Calculated properties

NbW3Si3Ge [Pmm2] by DFT (PBE) -> volume of the unit cell (Z = 1) 123.1 Å³
Ti4CuTe8 [F-43m] by SevenNet-l3i5 (machine-learned potential) -> cell volume (Z = 4) 1411 Å³
Sb2AsS2 [C2/m] by r²SCAN+D4 -> cell volume V (20 atoms) 493.8 Å³
FePdAl2 [P4/mmm] by mBEEF -> cell volume V 50.13 Å³, number of formula units Z 1, volume per atom 12.53 Å³
potassium ferrite (KFeO2) [Pbca] by DFT (LDA) -> cell volume V (64 atoms) 906.2 Å³, volume per atom 14.16 Å³
copper diphosphide (CuP2) [P2_1/c] by DFT (r2SCAN) -> cell volume V (Z = 4) 191.8 Å³
fcc Ir [Fm-3m] by rSCAN -> unit-cell volume 56.78 Å³, number of atoms in the cell 4
MgNiAl6V8O32 [P1] by r²SCAN+rVV10 -> cell volume 566.4 Å³, number of atoms in the cell 48